Simulation summary

| Formula | Symmetry | Case | Functional | Result | experimental value |
|---|---|---|---|---|---|
| C39H32CuIOP2 | P1 | - | r²SCAN+rVV10 | phosphorus 3p occupation number per atom 2.8; DOS-weighted average of E − E_VBM over occupied P 3p states -4.65 eV; oxygen 2p occupation number per atom 3.9; DOS-weighted average of E − E_VBM over occupied O 2p states -5.99 eV; iodine 5p occupation number per atom 5.6; DOS-weighted average of E − E_VBM over occupied I 5p states -1.33 eV | - |
| MnPd2Ag | I4/mmm | - | DFT-r2SCAN | interband ε_2 at 0.5 eV 46; interband ε_2 at 0.75 eV 24; interband ε_2 at 1 eV 12; interband ε_2 at 1.25 eV 14; interband ε_2 at 1.5 eV 22; interband ε_2 at 2 eV 28 | - |
| PdAu3Zn | P-1 | - | DFT-r2SCAN | palladium 4d occupation number per atom 9.5; centroid of the occupied Pd 4d PDOS (E_F = 0) -2.50 eV; gold 5d occupation number per atom 9.8; centroid of the occupied Au 5d PDOS (E_F = 0) -4.57 eV; zinc 3d occupation number per atom 10; centroid of the occupied Zn 3d PDOS (E_F = 0) -7.61 eV | - |
| alpha-CuInSe2 | - | at 1 GPa | DFT-r2SCAN | lowest zone-center optical phonon frequency (negative if imaginary) 56.36 cm^-1; average lattice thermal conductivity at room temperature 7.775 W/m-K; phonon thermal conductivity perpendicular to the c-axis at room temperature 7.790 W/m-K; phonon thermal conductivity along the c-axis at room temperature 7.743 W/m-K; lattice thermal conductivity (κ_xx + κ_yy + κ_zz)/3 at room temperature with one isotope per element 7.825 W/m-K | CuInSe2 (I-42d) at ambient pressure: thermal conductivity = 0.086 W/(cm K) (273 K); CuInSe2 (chalcopyrite, I-42d) at ambient pressure: thermal conductivity = 0.086 W/(cm K) |
| Y3Ni2Hg3 | P-62m | - | DFT-r2SCAN | formation enthalpy -0.49 eV/atom | - |
| In2Sn | C2/m | - | DFT-r2SCAN | interband ε_2 at 3 eV 6.3; interband ε_2 at 5 eV 2.4 | - |
| BaMgZn2Br8 | P-3 | - | r²SCAN+rVV10 | atomic volume 28.5 Å^3/atom | - |
| TaSn3S2Se6 | P2/m | two-dimensional structure, thickness 1 layer | r²SCAN+D3(BJ)+SOC | cleaving energy 0.31 J/m² | - |
| Cs3Sn4Cl12 | Im-3m | - | r²SCAN+rVV10 | Drude plasma frequency 2.17 eV; rms electron group velocity at E_F 7.13 ×10⁵ m/s; electrical resistivity times electron MFP 76.6 ×10⁻¹⁶ Ω m² | - |
| cubic NaF(100) on top of cubic ErNiSb(100) | - | - | r²SCAN+rVV10 | work of separation (WoS) 0.483 J/m²; shortest interatomic distance across the interface 2.41 Å; interface dipole potential -2.56 eV | - |
| Ba2Ag3ZnSn4 | P-4m2 | - | DFT-r2SCAN | tin 5s occupation number per atom 1.7; centroid of the occupied Sn 5s PDOS (E_F = 0) -7.17 eV; tin 5p occupation number per atom 3.4; centroid of the occupied Sn 5p PDOS (E_F = 0) -2.28 eV | - |
| Sc2MnGa | P4/mmm | - | MACE-MPA-0 (machine-learned potential) | VRH shear modulus G 43.84 GPa; VRH Young's modulus 104.0 GPa; elastic stiffness coefficient c11 88.48 GPa; elastic stiffness coefficient c12 30.50 GPa; elastic stiffness coefficient c13 39.06 GPa; elastic stiffness coefficient c33 105.4 GPa | - |
| Ca2ZnO3 | Cmc21 | - | DFT-r2SCAN | root-mean-square displacement of Ca along one axis at 298 K 0.087 Å; root-mean-square displacement of Zn along one axis at 298 K 0.088 Å; root-mean-square displacement of O along one axis at 298 K 0.092 Å | - |
| Ba4BiSbO | I4mm | - | r²SCAN+rVV10 | Pugh's ratio B/G 1.72; longitudinal sound velocity 3.28 km s⁻¹; sound velocity v_T (shear mode) 1.88 km s⁻¹; mean sound velocity v_m 2.09 km s⁻¹; Debye temperature (Θ_D) 187 K; glass limit of κ_lat 0.36 W/m-K | - |
| Hf2ZrMn | Cmcm | - | DFT-r2SCAN | absolute value of the spin moment μ_S at the Mn site (SOC included) 3.43 Bohr magnetons | - |
| CrCo4Ni | P4/mmm | - | r²SCAN+SOC | μ_orb of Cr (spins ∥ c) -0.002 Bohr magnetons; μ_orb of Ni (spins ∥ c) 0.039 Bohr magnetons; orbital moment μ_L of Cr for spins parallel to the a axis -0.006 Bohr magnetons; orbital moment μ_L of Ni for spins parallel to the a axis 0.044 Bohr magnetons | - |
| Hf4AuZn3 | Pmm2 | - | DFT-r2SCAN | interband ε_2 at 3 eV 8.6; interband ε_2 at 5 eV 8.2 | - |
| YPd2F11 | I4/mcm | - | DFT-r2SCAN | mean net atomic charge of Y from Bader analysis 2.47 e; mean net atomic charge of Pd from Bader analysis 1.95 e; mean net atomic charge of F from Bader analysis -0.58 e | - |
| Heusler TmPd2Sn | - | - | DFT-r2SCAN | tin 5p occupation number per atom 2.9; centroid of the occupied Sn 5p PDOS (E_F = 0) -3.23 eV | - |
| Sc2GeTe4 | C2/m | neutral Ge monovacancy, germanium chemical potential at its upper limit | r²SCAN+rVV10 | formation energy E_f 0.10 eV | - |
| Ba2PdPt4As3 | P-4m2 | - | DFT-r2SCAN | mean net atomic charge of Ba from Bader analysis 1.32 e; mean net atomic charge of Pd from Bader analysis -0.17 e; mean net atomic charge of Pt from Bader analysis -0.59 e; mean net atomic charge of As from Bader analysis -0.03 e | - |
| Pd7Ag | Fm-3m | - | DFT-r2SCAN | lowest zone-center optical phonon frequency (negative if imaginary) 93.10 cm^-1 | - |
| MgZrIrIn | F-43m | - | DFT-r2SCAN | stiffness coefficient c11 171 GPa; stiffness coefficient c12 125 GPa; stiffness coefficient c44 96.2 GPa | - |
| YAlO3 | R-3c | - | B3PW91 | calculated bandgap 7.09 eV | - |